Au (111)/B6P (0001), lattice match 3 by r2SCAN+rVV10 (remark: this method failed a lab check: work of separation) → work of separation per unit area 2.86 J/m^2
Pm-3m ZrRu(100) on Pmn21 Cu2HgSiSe4(010) by r2SCAN+rVV10 (remark: this method failed a lab check: work of separation) → work of separation per unit area 2.71 J/m^2